Calculated properties

SevenNet-l3i5 (machine-learned potential) run on monoclinic Sb2Ge2O7 (C2/m) finished: cell volume V (22 atoms) = 321.2 Å³
LDA run on tetragonal K2TaBr4I2 (I4/mmm) finished: cell volume V = 558.8 Å³, number of atoms in the cell = 18, volume per atom = 31.04 Å³